DFT results

At the DD-RSH-CAM level, the point defect Va_{S} in orthorhombic ZnBe₂S₃ (space group Fdd2) (on the 16b lattice site at 0.02, 0.42, 0.62) shows an ε(+2/0) − E_v of 2.05 eV, an E_c − ε(+2/0) of 2.63 eV, an acceptor ionization energy (0/−1) of 4.31 eV, an E_c − ε(0/−1) of 0.38 eV, an ε(−1/−2) − E_v of 4.49 eV and an E_c − ε(−1/−2) of 0.20 eV.
According to r2SCAN with HSE06 band edges, the point defect Sn_{Sb} in monoclinic MgTa₂Ir₃Sb₃ (space group Cc) (Wyckoff position 4a (0.25, 0.25, 0.26)) has an acceptor ionization energy (0/−1) of 0.04 eV and an E_c − ε(0/−1) of 1.48 eV.
According to HSE06, the point defect O_{Sb} in 2H-gallium antimonide has an ε(+1/−1) − E_v of 0.35 eV and an E_c − ε(+1/−1) of 0.39 eV.
According to DD-RSH-CAM, the point defect Cr_{Cu} in orthorhombic YCuS₂ (space group Pnma) has an ε(+1/0) − E_v of 1.55 eV and a donor ionization energy (+1/0) of 1.55 eV.
According to r2SCAN+rVV10 with HSE06 band edges, the point defect F_{Se} in monoclinic indium monoselenide has an ε(+1/−1) − E_v of 1.19 eV and an E_c − ε(+1/−1) of 0.39 eV.
At the HSE06 level, Cl on O's site in α-V2O5 (space group Pmmn) (site 4e at 0.25 0.1 0.49) (remark: further charges may be stable) shows an ε(+1/0) − E_v of 2.17 eV and a donor ionization energy (+1/0) of 1.09 eV.
According to r2SCAN with HSE06 band edges, the point defect Li_{Ca} in triclinic calcium magnesium pyrophosphate (space group P-1) (remark: further charges may be stable) has an acceptor ionization energy (0/−1) of 1.83 eV and an E_c − ε(0/−1) of 5.39 eV.
According to r2SCAN+rVV10 with HSE06 band edges, the point defect Co_{Sn} in stannite-type Cu₂HgSnTe₄ has an ε(−1/−2) − E_v of 0.35 eV and an E_c − ε(−1/−2) of 0.04 eV.